Simulation summary

Crystal  Space group  System  Theory  Surface formation energy [J m-2]  measured
LaMg2Al9  R-3m  (10-11) surface, ending in half a plane of La over Al  r2SCAN  0.9  -
(013) SiO₂ surface  P2₁2₁2₁  -  r2SCAN  2.0  SiO2 (amorphous): mean surface energy = 0.27 J/m² (surface enthalpy)